Formula  Space group  Theory  Reuss bulk modulus at 300 K by r2SCAN+U [GPa]
RbMnBr3  P63cm  r2SCAN+U+rVV10, Reuss's bound at 300 K  15.5
Pt₂TiO₆  P4₂/mnm  r2SCAN+U, Reuss's bound at 300 K  245.6